First-principles data

PdTeSe4 in C2/m by r2SCAN+rVV10 -> energy above hull (E_hull) 66 meV/atom, energy of cohesion 3.06 eV per atom, electronic DOS g(E_F) 0.20 per eV per atom, γ_band 2.88 mJ/(mol K²), theoretical density 6.29 g/cc, heat of formation with spin-orbit effects included -0.098 eV per atom
LaRuCoAs2 in I-4m2 by PBEsol+DMFT -> Sommerfeld coefficient γ 6.170 mJ/(mol K²)